[SevenNet-0 (machine-learned potential)] Ge1 Hf5 Sn2 Ti1 (Amm2, orthorhombic): unit cell volume = 377.0 Å³, number of atoms in the cell = 18
[DFT (PBEsol)] Ac1 F6 Li2 Rb1 (P4/mmm, tetragonal): unit cell volume = 122.0 Å³, number of atoms in the cell = 10
[DFT (PBEsol)] Fe1 Hf1 Mn1 Sn2 (I-4m2, tetragonal): unit cell volume = 181.7 Å³, number of formula units Z = 2
[r²SCAN+rVV10] RaCaCl4 (P2/c): unit cell volume (Z = 2) = 374.9 Å³
[DFT (PBEsol)] Ge1 N1 Ni2 Sr2 (Immm, orthorhombic): unit cell volume = 224.4 Å³, number of formula units Z = 2, volume per atom = 18.70 Å³
[BEEF-vdW] Cl1 F1 H8 N2 (F-43m, cubic): unit cell volume = 409.9 Å³, number of atoms in the cell = 48
[r2SCAN meta-GGA] Ba2 Bi1 Sn2 (Cmmm, orthorhombic): unit cell volume = 370.2 Å³, number of atoms in the cell = 10
[DFT (PBEsol)] Zn5STe4 (Imm2): unit cell volume (20 atoms) = 519.2 Å³
[HSE06 hybrid DFT] K1 La1 Rb1 S1 Te3 Y1 (Pm, monoclinic): unit cell volume (Z = 1) = 289.6 Å³
[r2SCAN meta-GGA] Cd1 In1 Sc2 (Fm-3m, cubic): unit cell volume (16 atoms) = 352.7 Å³, volume per atom = 22.04 Å³
[r2SCAN meta-GGA] LiCu2SbO4 (C2/c): unit cell volume (Z = 4) = 376.6 Å³
[DFT (PBEsol)] As1 C2 Se1 Y4 (P2/m, monoclinic): unit cell volume (8 atoms) = 155.9 Å³, volume per atom = 19.48 Å³
[r²SCAN+rVV10] Sn2 Te3 (R-3m, rhombohedral): unit cell volume (hexagonal axes) = 475.2 Å³, number of formula units Z = 3, volume per atom = 31.68 Å³
[r2SCAN meta-GGA] In8 Ru1 Y2 (P4/mmm, tetragonal): unit cell volume (11 atoms) = 258.1 Å³
[DFT (PBE)] Hf1 In2 Si2 Ti1 (P-3m1, trigonal): unit cell volume = 111.5 Å³, number of formula units Z = 1, volume per atom = 18.58 Å³
[r²SCAN+rVV10] I1 Mn2 Sb1 (P-6m2, hexagonal): unit cell volume (4 atoms) = 102.2 Å³
[DFT (PBE)] In1 Sb6 Sc3 Y2 (Cm, monoclinic): unit cell volume (Z = 2) = 668.6 Å³
[r2SCAN meta-GGA] Ge1 In1 Pt5 (P4/mmm, tetragonal): unit cell volume = 114.4 Å³, number of formula units Z = 1
[PET-MAD-S 1.6 (machine-learned potential)] Ca1 Mg1 Se2 (R-3m, rhombohedral): unit cell volume (hexagonal axes, Z = 3) = 278.8 Å³, volume per atom = 23.23 Å³
[r²SCAN+rVV10] Tl2GeTe4 (Pnma): unit cell volume (28 atoms) = 934.6 Å³
[r²SCAN+U] In1 O5 Ru1 Ti2 (P2_1/c, monoclinic): unit cell volume (72 atoms) = 860.4 Å³
[DFT-LDA] EuGe2-type barium disilicide: unit cell volume = 72.16 Å³, number of atoms in the cell = 3
[r²SCAN+rVV10] Te3 W2 (P-31c, trigonal): unit cell volume (Z = 6) = 817.5 Å³, volume per atom = 27.25 Å³
[r²SCAN+rVV10] In5 Na1 Se10 Tl4 (R-3m, rhombohedral): unit cell volume (hexagonal axes) = 1567 Å³, number of atoms in the cell = 60
[r2SCAN meta-GGA] Sc2Zr7N10 (P63/mmc): unit cell volume = 459.8 Å³, number of formula units Z = 2
[HSE06 hybrid DFT] As1 Nb1 Os1 (F-43m, cubic): unit cell volume = 211.1 Å³, number of formula units Z = 4
[r²SCAN+rVV10] Ag2 Al1 B1 Be2 Cd2 S8 (P-4, tetragonal): unit cell volume (Z = 1) = 297.4 Å³
[optB88-vdW] Se4 Sn3 Te2 (P-3m1, trigonal): unit cell volume = 257.9 Å³, number of formula units Z = 1
[r2SCAN meta-GGA] Al2 Ga2 In1 N5 (R3m, rhombohedral): unit cell volume (hexagonal axes, 30 atoms) = 353.6 Å³
[DFT (PBEsol)] Al2 N5 Sc3 (R-3m, rhombohedral): unit cell volume (hexagonal axes) = 301.5 Å³, number of atoms in the cell = 30
[DFT (PBEsol)] antifluorite lithium telluride: unit cell volume (Z = 4) = 269.5 Å³, volume per atom = 22.46 Å³
[SevenNet-0 (machine-learned potential)] Ba1 Bi1 Pd2 Sb1 (Pmm2, orthorhombic): unit cell volume (Z = 2) = 262.4 Å³